DFT results

Crystal & Symmetry & System & Theory & Remark & Result \\
\hline
Pb4Sn3S4Se3 & Cm & As at the S position (site 3 of 4), 1 in 12 & DFT (LDA) & - & theoretical E_LUMO − E_HOMO 0.000 eV \\
Cs2BiCl5 & I4mm & neutral vacancy on the Bi sublattice, 32-atom cell & DD-r2SCANH & - & theoretical E_LUMO − E_HOMO 3.078 eV; net spin magnetization integrated over the cell 1 Bohr magnetons; largest local spin magnetic moment μ_spin 0.305 Bohr magnetons \\
BaNi2Sn2O7 & I4/mmm & N at the O position (6-fold site), 1 in 14 & PBE0 & not the ground state & theoretical E_LUMO − E_HOMO 0.000 eV; net spin magnetization integrated over the cell 7 Bohr magnetons; largest local spin magnetic moment μ_spin 1.696 Bohr magnetons \\
LiScPdSn & F-43m & neutral Sc-on-Li antisite, 32-atom cell & DFT-HSE06 & - & theoretical E_LUMO − E_HOMO 0.000 eV; net spin magnetization integrated over the cell 2 Bohr magnetons; largest local spin magnetic moment μ_spin 0.674 Bohr magnetons \\
wolframite-type ScNbO4 & P2/c & Ir at the Nb position, 1 in 4 & HISS & - & theoretical E_LUMO − E_HOMO 2.330 eV; net spin magnetization integrated over the cell 2 Bohr magnetons; largest local spin magnetic moment μ_spin 1.070 Bohr magnetons \\
TiAl2Cl8 & C2/c & Ta substituting for Ti, 1 in 4 & HSE06+D3(BJ) & - & theoretical E_LUMO − E_HOMO 2.163 eV; net spin magnetization integrated over the cell 9 Bohr magnetons; largest local spin magnetic moment μ_spin 2.005 Bohr magnetons \\
In5Ga2AlN8 & P3m1 & As at the N position (site 2 of 8), 1 in 24 & DFT (LDA) & - & theoretical E_LUMO − E_HOMO 0.000 eV \\
Cd2Zn4S3Te3 & P3m1 & neutral vacancy on the S sublattice (next to 4 Zn), 48-atom cell & vdW-DF3-opt2 & - & theoretical E_LUMO − E_HOMO 0.109 eV \\
AlCo15Si16 & R3 & - & DFT-HSE06 & - & theoretical E_LUMO − E_HOMO 0.000 eV \\
ordered WS0.5Te1.5 & Pmn21 & neutral antisite S on the W sublattice (next to 6 Te), 24-atom cell & r2SCAN+rVV10 & - & theoretical E_LUMO − E_HOMO 0.000 eV \\
Hg3Se2Te & Pmm2 & As at the Te position, 1 in 4 & DFT-PBEsol & - & theoretical E_LUMO − E_HOMO 0.000 eV \\
Sb4Te3 & R-3m & Se at the Te position (3-fold site), 1 in 12 & DFT-r2SCAN & - & theoretical E_LUMO − E_HOMO 0.000 eV \\
MgHg5SeTe5 & P1 & P at the Te position (site 2 of 5), 1 in 15 & SCAN+rVV10 & - & theoretical E_LUMO − E_HOMO 0.000 eV \\
Mg4Zn4S7Se & Pm & neutral Zn vacancy (site 4 of 4), 32-atom cell & CAM-B3LYP & - & theoretical E_LUMO − E_HOMO 3.589 eV; net spin magnetization integrated over the cell 2 Bohr magnetons; largest local spin magnetic moment μ_spin 0.524 Bohr magnetons \\
Sn8Ge2S9Se & P1 & - & DFT-PBEsol & - & theoretical E_LUMO − E_HOMO 0.047 eV \\
ordered In0.25Al0.75P & R3m & neutral vacancy on the P sublattice (site 2 of 4), 32-atom cell & optB86b-vdW & - & theoretical E_LUMO − E_HOMO 0.000 eV \\
WSTe & P-6m2 & - & MGGAC & - & theoretical E_LUMO − E_HOMO 0.000 eV \\
In3Ga3P2As4 & P1 & neutral In-on-As antisite (site 1 of 4), 24-atom cell & DFT-HSE06 & - & theoretical E_LUMO − E_HOMO 0.000 eV \\
AgCuCdSiSe4 & I-4 & Bi at the Cd position, 1 in 4 & WC & - & theoretical E_LUMO − E_HOMO 0.000 eV \\
K2WO3S & P-1 & Nb at the W position, 1 in 4 & ωB97X & - & theoretical E_LUMO − E_HOMO 7.550 eV; net spin magnetization integrated over the cell 1 Bohr magnetons; largest local spin magnetic moment μ_spin 0.392 Bohr magnetons \\
ordered HgSe0.5Te0.5 & P-4m2 & - & DFT-HSE06 & - & theoretical E_LUMO − E_HOMO 0.135 eV \\
ordered MoS1.75Te0.25 & P3m1 & In at the Mo position (site 4 of 4), 1 in 12 & HSE06+D3(BJ) & doubtful: the moment doesn't fit the electron count, so bands are partly filled on this k-mesh & theoretical E_LUMO − E_HOMO 0.000 eV; net spin magnetization integrated over the cell 2 Bohr magnetons; largest local spin magnetic moment μ_spin 0.402 Bohr magnetons \\
Ag2O3 & Fdd2 & Se substituting for Ag, 25% Se & DFT-r2SCAN & - & theoretical E_LUMO − E_HOMO 0.000 eV \\
Be2PN3 & Cmc21 & Sn at the P position, 1 in 6 & DFT-PBEsol & - & theoretical E_LUMO − E_HOMO 0.000 eV \\
Cd5HgSbSe5 & R3 & far pair & DFT-PBEsol & - & theoretical E_LUMO − E_HOMO 0.000 eV \\
Ga5AlP2As4 & P3m1 & neutral P self-interstitial, 36-atom cell & r2SCAN+D3(BJ)-ATM & - & theoretical E_LUMO − E_HOMO 0.000 eV \\
ZrPdSi & Pnma & neutral Si-on-Pd antisite, 24-atom cell & DFT (LDA) & - & theoretical E_LUMO − E_HOMO 0.000 eV \\
Pb2CdSnS4 & Pmm2 & - & DFT-HSE06 & - & theoretical E_LUMO − E_HOMO 0.156 eV \\